At the DFT (r2SCAN) level, disodium hexatitanate (Na2Ti6O13) in C2/m, monoclinic shows a net moment per formula unit of 0.00 μB.

At the DFT (r2SCAN) level, KFe2Se3 in Cmcm, orthorhombic (remark: other calculations of this phase find no net moment) shows a net moment per formula unit of 5.00 μB.

According to DFT (r2SCAN), LiRh2Ge2 in P4/mbm has a net moment per formula unit of 0.00 μB.

At the r2SCAN+U level, CaMn2O4 in Pbcm shows a net moment per formula unit of 0.00 μB.

At the DFT (r2SCAN) level, MgFe2Rh3 in P4/mmm, tetragonal shows a net moment per formula unit of 9.17 μB.

According to optB88-vdW, IrNi7 in Fm-3m, cubic has a net moment per formula unit of 3.88 μB.

According to r2SCAN+U, RaEuFe2O5 in I4/mmm, tetragonal has a net moment per formula unit of 0.5 μB.

According to DFT (r2SCAN), Al2B5 in C2/m, monoclinic has a net moment per formula unit of 0.00 μB.

According to DFT (r2SCAN), Os2Be2AlSi in C2, monoclinic has a net moment per formula unit of 0.00 μB.

At the r2SCAN+rVV10 level, Cs2VAs2 in Ibam, orthorhombic shows a net moment per formula unit of 0.00 μB.

According to r2SCAN+U, V2P2O7 in P21/c has a net moment per formula unit of 0.00 μB.

At the DFT (r2SCAN) level, BaRhPd4As3 in Cmcm, orthorhombic shows a net moment per formula unit of 0.00 μB.